Simulation summary

Task: estimate the r2SCAN meta-GGA result for monoclinic K$_2$Cd(N$_3$)$_4$ (C2/m).
Answer: stiffness coefficient c$_{44}$ 3.9 GPa, stiffness coefficient c$_{55}$ 15.3 GPa, stiffness coefficient c$_{66}$ 8.5 GPa, stiffness coefficient c$_{15}$ 11.6 GPa, stiffness coefficient c$_{25}$ 4.3 GPa and stiffness coefficient c$_{35}$ -0.2 GPa

Task: estimate the r2SCAN meta-GGA result for monoclinic ScSnF$_7$ (P2$_1$).
Answer: stiffness coefficient c$_{44}$ 39.4 GPa, stiffness coefficient c$_{55}$ 23.6 GPa, stiffness coefficient c$_{66}$ 92.1 GPa, stiffness coefficient c$_{15}$ 0.8 GPa, stiffness coefficient c$_{25}$ -4.6 GPa and stiffness coefficient c$_{35}$ -10.4 GPa

Q: What does r2SCAN+rVV10 give for rhombohedral Ga$_7$Se$_{10}$ (R32)?
A: The stiffness coefficient c$_{11}$ is 52.7 GPa, the stiffness coefficient c$_{12}$ is 13.5 GPa, the stiffness coefficient c$_{13}$ is 14.5 GPa, the stiffness coefficient c$_{33}$ is 78.0 GPa, the stiffness coefficient c$_{44}$ is 21.3 GPa and the stiffness coefficient c$_{14}$ is -2.5 GPa.

Task: estimate the r2SCAN meta-GGA result for cubic Fe$_2$TaGe (Fm-3m).
Answer: stiffness coefficient c$_{11}$ 303 GPa, stiffness coefficient c$_{12}$ 139 GPa and stiffness coefficient c$_{44}$ 114 GPa

Task: estimate the r2SCAN+U result for monoclinic AgVO(AsO$_4$) (C2/c).
Answer: stiffness coefficient c$_{11}$ 148 GPa, stiffness coefficient c$_{12}$ 86.0 GPa, stiffness coefficient c$_{13}$ 68.2 GPa, stiffness coefficient c$_{22}$ 225 GPa, stiffness coefficient c$_{23}$ 87.8 GPa and stiffness coefficient c$_{33}$ 236 GPa

Q: What does r2SCAN meta-GGA give for monoclinic ordered Ge$_{0.3125}$Si$_{0.6875}$ (Cm)?
A: The stiffness coefficient c$_{44}$ is 76.8 GPa, the stiffness coefficient c$_{55}$ is 75.1 GPa, the stiffness coefficient c$_{66}$ is 51.0 GPa, the stiffness coefficient c$_{15}$ is 4.9 GPa, the stiffness coefficient c$_{25}$ is 5.5 GPa and the stiffness coefficient c$_{35}$ is -10.4 GPa.

Q: What does r2SCAN meta-GGA give for tetragonal La$_2$ScSn$_2$ (P4/mbm)?
A: The stiffness coefficient c$_{11}$ is 104 GPa, the stiffness coefficient c$_{12}$ is 32.2 GPa, the stiffness coefficient c$_{13}$ is 43.9 GPa, the stiffness coefficient c$_{33}$ is 103 GPa, the stiffness coefficient c$_{44}$ is 55.3 GPa and the stiffness coefficient c$_{66}$ is 30.9 GPa.

Q: What does r2SCAN meta-GGA give for triclinic Li$_5$Nb$_6$O$_{18}$ (P1)?
A: The stiffness coefficient c$_{24}$ is -7.6 GPa, the stiffness coefficient c$_{25}$ is -11.7 GPa, the stiffness coefficient c$_{26}$ is 1.2 GPa, the stiffness coefficient c$_{34}$ is -0.6 GPa, the stiffness coefficient c$_{35}$ is -10.2 GPa and the stiffness coefficient c$_{36}$ is 6.0 GPa.

Task: estimate the r2SCAN+rVV10 result for monoclinic IrTeSe$_4$ (C2/m).
Answer: stiffness coefficient c$_{11}$ 75.8 GPa, stiffness coefficient c$_{12}$ 18.6 GPa, stiffness coefficient c$_{13}$ 36.6 GPa, stiffness coefficient c$_{22}$ 141 GPa, stiffness coefficient c$_{23}$ 46.2 GPa and stiffness coefficient c$_{33}$ 85.1 GPa

Task: estimate the r2SCAN+U result for monoclinic La$_2$MgMoO$_6$ (P2$_1$/c).
Answer: stiffness coefficient c$_{44}$ 86.9 GPa, stiffness coefficient c$_{55}$ 67.3 GPa, stiffness coefficient c$_{66}$ 76.1 GPa, stiffness coefficient c$_{15}$ 1.1 GPa, stiffness coefficient c$_{25}$ 0.0 GPa and stiffness coefficient c$_{35}$ -6.7 GPa

Task: estimate the r2SCAN+rVV10 and r2SCAN result for rhombohedral CdInPS (R3m).
Answer: stiffness coefficient c$_{11}$ 108 GPa, stiffness coefficient c$_{12}$ 48.9 GPa, stiffness coefficient c$_{13}$ 43.0 GPa, stiffness coefficient c$_{33}$ 114 GPa, stiffness coefficient c$_{44}$ 21.0 GPa and stiffness coefficient c$_{14}$ -9.5 GPa

Q: What does r2SCAN meta-GGA give for triclinic BaAgF$_6$ (P-1)?
A: The stiffness coefficient c$_{24}$ is 3.8 GPa, the stiffness coefficient c$_{25}$ is 6.5 GPa, the stiffness coefficient c$_{26}$ is 0.5 GPa, the stiffness coefficient c$_{34}$ is 9.6 GPa, the stiffness coefficient c$_{35}$ is 4.0 GPa and the stiffness coefficient c$_{36}$ is 5.2 GPa.

Task: estimate the r2SCAN+rVV10 result for monoclinic V(SH)S (P2$_1$/m) (remark: elastically unstable).
Answer: stiffness coefficient c$_{11}$ 113 GPa, stiffness coefficient c$_{12}$ 32.8 GPa, stiffness coefficient c$_{13}$ 3.6 GPa, stiffness coefficient c$_{22}$ 118 GPa, stiffness coefficient c$_{23}$ 9.2 GPa and stiffness coefficient c$_{33}$ 54.9 GPa

Task: estimate the r2SCAN meta-GGA result for monoclinic Ni$_3$Pt$_2$Ga$_2$ (C2/m).
Answer: stiffness coefficient c$_{11}$ 287 GPa, stiffness coefficient c$_{12}$ 182 GPa, stiffness coefficient c$_{13}$ 154 GPa, stiffness coefficient c$_{22}$ 222 GPa, stiffness coefficient c$_{23}$ 167 GPa and stiffness coefficient c$_{33}$ 232 GPa

Q: What does r2SCAN meta-GGA give for Pd20Sb7 (R-3)?
A: The stiffness coefficient c$_{11}$ is 200 GPa, the stiffness coefficient c$_{12}$ is 144 GPa, the stiffness coefficient c$_{13}$ is 119 GPa, the stiffness coefficient c$_{33}$ is 212 GPa, the stiffness coefficient c$_{44}$ is 25.7 GPa and the stiffness coefficient c$_{14}$ is 1.3 GPa.

Task: estimate the r2SCAN meta-GGA result for orthorhombic ScNiC$_2$ (Amm2).
Answer: stiffness coefficient c$_{11}$ 232 GPa, stiffness coefficient c$_{12}$ 51.7 GPa, stiffness coefficient c$_{13}$ 77.9 GPa, stiffness coefficient c$_{22}$ 469 GPa, stiffness coefficient c$_{23}$ 215 GPa and stiffness coefficient c$_{33}$ 395 GPa